First-principles data

We ran DFT (r2SCAN) on YAg3PdO4 in P1 and found that its unit cell volume is 403.9 Å³ and its number of atoms in the cell is 27.
When BaSr2Al2Ge2 in Immm is calculated with DFT (r2SCAN), the unit cell volume (14 atoms) is 415.0 Å³.
When PdRuTe4 in P2_1/c is calculated with DFT (r2SCAN), the unit cell volume (Z = 2) is 283.0 Å³.
We ran AM05 on NaAgNb2O6 in R3 and found that its unit cell volume (hexagonal axes, Z = 3) is 361.3 Å³.
We ran DFT-PBE on Ba2Rh in Cmcm and found that its unit cell volume is 490.2 Å³, its number of formula units Z is 4 and its volume per atom is 40.85 Å³.
We ran r2SCAN+rVV10 on NiZrSnS3 in Cmcm and found that its unit cell volume (24 atoms) is 467.0 Å³.
When Mg3Pt4Zn in I4/mmm is calculated with PET-OMAD-S (machine-learned potential), the unit cell volume is 239.0 Å³, the number of atoms in the cell is 16 and the volume per atom is 14.94 Å³.
We ran MACE-MPA-0 (machine-learned potential) on TlHfS2Cl in P21/m and found that its unit cell volume (10 atoms) is 270.8 Å³.
When NaMgNpBr6 in P-31c is calculated with r2SCAN+rVV10, the unit cell volume (18 atoms) is 554.8 Å³ and the volume per atom is 30.82 Å³.
We ran DFT-PBEsol on MnAs2 in Pnnm and found that its unit cell volume (Z = 2) is 91.97 Å³ and its volume per atom is 15.33 Å³.
When Cd3HgSeTe3 in Cm is calculated with r2SCAN+rVV10, the unit cell volume is 529.1 Å³ and the number of atoms in the cell is 16.
We ran SevenNet-l3i5 (machine-learned potential) on CaAu4ZnIn in I-4m2 and found that its unit cell volume is 283.2 Å³ and its number of formula units Z is 2.
When AlZr in P4/nmm is calculated with EAM (force field) (remark: doubtful: it relaxed to a cell whose proportions differ from the given one's by over 8%), the unit cell volume is 82.48 Å³ and the number of atoms in the cell is 4.
We ran DFT (r2SCAN) on FeCoGe2 in C2/m and found that its unit cell volume is 215.4 Å³ and its number of atoms in the cell is 16.
We ran PET-OMat-S (machine-learned potential) on rutile tin(IV) oxide and found that its unit cell volume (6 atoms) is 75.76 Å³.
When CaCo2AlSi2 in Pmm2 is calculated with DFT (r2SCAN), the unit cell volume is 272.0 Å³ and the number of atoms in the cell is 18.
We ran DFT (r2SCAN) on GaV3N2 in P6_3/mmc and found that its unit cell volume is 131.0 Å³ and its number of formula units Z is 2.
When AlN (aluminium nitride) in P4_2/mnm is calculated with PBEsol+D3(BJ), the unit cell volume (Z = 4) is 86.07 Å³.
When RbAu2PSe4 in I222 is calculated with r2SCAN-L, the unit cell volume (Z = 2) is 474.9 Å³ and the volume per atom is 29.68 Å³.
When LiCu4PBi2 in P4/mmm is calculated with DFT-PBEsol, the unit cell volume is 165.5 Å³ and the number of atoms in the cell is 8.
We ran DFT (r2SCAN) on Ca3SnO4 in R-3m and found that its unit cell volume (hexagonal axes) is 358.3 Å³ and its number of atoms in the cell is 24.
We ran DFT-PBEsol on MoRuGe in P-6m2 and found that its unit cell volume is 42.85 Å³ and its number of formula units Z is 1.
We ran HSE12+SOC on Sr2PdPtH8 in C2/m and found that its unit cell volume is 297.7 Å³, its number of formula units Z is 2 and its volume per atom is 12.40 Å³.
We ran r2SCAN+D3(BJ)-ATM on Hf3N4 (trihafnium tetranitride) in I-43d and found that its unit cell volume (28 atoms) is 427.8 Å³.
We ran DFT (r2SCAN) on HgZnCd2SSe3 in Cm and found that its unit cell volume is 423.2 Å³ and its number of formula units Z is 2.
When LuOF (lutetium oxide fluoride) in Pnma is calculated with DFT-PBEsol, the unit cell volume (Z = 4) is 153.8 Å³.
When Mg3CdAs8 in C222 is calculated with DFT-PBEsol, the unit cell volume is 574.7 Å³ and the number of formula units Z is 2.
When MnCoAl in P4/nmm is calculated with DFT-PBEsol, the unit cell volume (6 atoms) is 67.47 Å³.
When CsCl-type CaHg in Pm-3m is calculated with DFT-PBEsol, the unit cell volume (Z = 1) is 51.42 Å³.
We ran PET-OMat-S (machine-learned potential) on W2Re in Fmmm and found that its unit cell volume is 189.8 Å³, its number of atoms in the cell is 12 and its volume per atom is 15.81 Å³.
We ran r2SCAN+D3(BJ) on C4H6N6O3 in C2/c and found that its unit cell volume is 712.1 Å³, its number of formula units Z is 4 and its volume per atom is 9.370 Å³.
We ran DFT (r2SCAN) on Nb5Fe in P4/mmm and found that its unit cell volume is 101.5 Å³, its number of formula units Z is 1 and its volume per atom is 16.91 Å³.